| Formula | Space group | Method | Result |
|---|---|---|---|
| niobium phosphide | I4$_{1}$md, #109 | PBEsol | volume of the unit cell 124.3 Å³; number of atoms in the cell 8 |
| TiHf$_{5}$Zr$_{3}$ | P$\bar{6}$2m, #189 | HSE06 | volume of the unit cell (Z = 1) 197.5 Å³ |
| α-manganese(II) sulfide | Fm$\bar{3}$m, #225 | r2SCANh | volume of the unit cell (Z = 4) 140.1 Å³ |
| Au6Sn5 | C2/c | PET-OMat-S (machine-learned potential) | volume of the unit cell 1028 Å³; number of formula units Z 4 |
| Ti4GaC2Se | P-6m2 | PBEsol | volume of the unit cell 105.7 Å³; number of formula units Z 1 |
| TiPt$_{2}$Se$_{3}$Te$_{3}$ | P31m, #157 | r2SCAN+D3(BJ) | volume of the unit cell (9 atoms) 222.8 Å³ |
| Mg$_{2}$AlNbO$_{6}$ | Fm$\bar{3}$m, #225 | AM05 | volume of the unit cell (40 atoms) 432.6 Å³ |
| MgPd$_{2}$Ga | Fm$\bar{3}$m, #225 | HSE06 | volume of the unit cell (Z = 4) 240.2 Å³; volume per atom 15.02 Å³ |
| BaMg2Sb2 | I4/mmm | r²SCAN | volume of the unit cell (10 atoms) 309.8 Å³ |
| LiNbO3 | C2/m | PBE | volume of the unit cell 249.7 Å³; number of formula units Z 4 |
| SbRh$_{3}$ | Pm$\bar{3}$m, #221 | BEEF-vdW | volume of the unit cell (Z = 1) 62.72 Å³; volume per atom 15.68 Å³ |
| Mg$_{8}$Hg$_{3}$ZnSe$_{12}$ | P1, #1 | HSEsol | volume of the unit cell 626.9 Å³; number of formula units Z 1; volume per atom 26.12 Å³ |
| SiGe | P3m1 | PW91 | volume of the unit cell 265.3 Å³; number of formula units Z 6 |
| InSc$_{3}$Ag$_{2}$ | P4/mmm, #123 | HSE06 | volume of the unit cell 125.9 Å³; number of formula units Z 1 |
| Ba$_{2}$IrO$_{4}$ | I4/mmm, #139 | r2SCAN+SOC | volume of the unit cell (Z = 2) 215.8 Å³ |
| Y$_{4}$ZrAl$_{5}$ | P4/mmm, #123 | HSE06 | volume of the unit cell 224.4 Å³; number of atoms in the cell 10; volume per atom 22.44 Å³ |
| MnZrSe$_{3}$ | P4/nmm, #129 | r2SCAN+rVV10 | volume of the unit cell (10 atoms) 232.8 Å³; volume per atom 23.28 Å³ |
| Hf$_{3}$VC$_{3}$N | I4$_{1}$32, #214 | r²SCAN | volume of the unit cell (Z = 8) 737.3 Å³; volume per atom 11.52 Å³ |
| HfVGa | P4/nmm, #129 | WC | volume of the unit cell (Z = 2) 98.95 Å³; volume per atom 16.49 Å³ |
| Ga$_{3}$AlP$_{2}$N$_{2}$ | Cmm2, #35 | LDA | volume of the unit cell 242.5 Å³; number of atoms in the cell 16; volume per atom 15.15 Å³ |
| Mo$_{4}$N$_{3}$H | P6$_{3}$/mmc, #194 | PBEsol | volume of the unit cell (16 atoms) 151.4 Å³ |
| Ca$_{2}$LaIn$_{9}$ | P4/mmm, #123 | MACE-MPA-0 (machine-learned potential) | volume of the unit cell 321.7 Å³; number of formula units Z 1; volume per atom 26.81 Å³ |
| molybdenum monocarbide | P2$_{1}$/m, #11 | HSE06 | volume of the unit cell (4 atoms) 43.71 Å³; volume per atom 10.93 Å³ |
| TiRuAl2 | F-43m | HSE06 | volume of the unit cell 225.9 Å³; number of formula units Z 4; volume per atom 14.12 Å³ |